Simulation summary

formula  space group  case  method  remark  result
SnZn2Cd3  #123  -  PBEsol  -  lowest optical phonon at the zone centre (negative if imaginary) -28.98 cm⁻¹
MnSrGe  #129  -  r²SCAN + spin-orbit coupling  -  magnetic anisotropy constant 0.37 MJ/m³; magnetic anisotropy energy 0.16 meV per magnetic atom
PdGeS3  C2/m  -  r²SCAN+rVV10  -  field gradient Vzz (Ge) -2.14 ×10²¹ V/m²; field gradient's asymmetry (Ge) 0.14; quadrupole coupling size (Ge) 10.1 MHz; highest NQR line (Ge) 1.69 MHz
AgNi3CoNb  #160  -  PBEsol  -  computed band gap 0.00 eV
PdLa2BaO5  #127  N_O defect, 8k position, fractional coordinates 0.36, 0.86, 0.24  r²SCAN with HSE06 band edges  -  zero phonon line (electron capture at charge 0) 2.43 eV; relaxation energy (electron capture at charge 0) 0.75 eV; mean phonon energy (electron capture at charge 0) 51 meV; lower bound on the Huang Rhys factor (electron capture at charge 0) 14.8; emission peak if radiative (electron capture at charge 0) 1.68 eV
La3CuSiS7  P63  Cu on La's site  HSE06  further charges may be stable  transition level above valence band (-1/-2) 0.86 eV; transition level below conduction band (-1/-2) 1.82 eV
X1-lanthanum monosilicate  -  -  r²SCAN  -  computed least direct gap slope with log volume -2.00 eV; hydrostatic bulk modulus 88.0 GPa
Fm-3m MgO(100) on P-4m2 AlInP2(100) [zincblende (110)]  -  -  r²SCAN+rVV10  -  work of separation 0.552 J/m²; shortest distance across 1.87 Å; interface dipole -2.54 eV
AcLiI4  #12  -  r²SCAN + spin-orbit coupling  -  r2SCAN gap with the coupling 2.65 eV
InPt2Y2  #127  -  HSE06  -  computed band gap 0.00 eV
TcPbO4I  #12  -  r²SCAN+rVV10  -  nearest neighbours (Tc–O) 1.70 Å; nearest neighbours (Pb–O) 2.51 Å; nearest neighbours (Pb–I) 3.07 Å
yttrium phosphide (100) on AlInP2(001) [zincblende (100)]  -  -  r²SCAN+rVV10  this method failed a lab check: work of separation  work of separation 1.25 J/m²
Sc5Si2Te2  -  (001)-oriented film, roughly 11 angstroms thick, using the ordered phase's crystallographic axes  LDA  -  work function 3.06 eV
defect chalcopyrite cadmium aluminum selenide  -  -  r²SCAN+rVV10  -  isochoric specific heat at 298 K 0.331 J/(g K)
TaSnCrO6  #163  -  r²SCAN+U  -  elastic constant (C11) 379 GPa; elastic constant (C12) 164 GPa; elastic constant (C13) 130 GPa; elastic constant (C33) 241 GPa; elastic constant (C44) 122 GPa; elastic constant (C15) -2.9 GPa
copper dialuminide (101) on nickel chloride (0001)  -  -  r²SCAN+rVV10  -  shortest distance across 3.25 Å; interface dipole -0.49 eV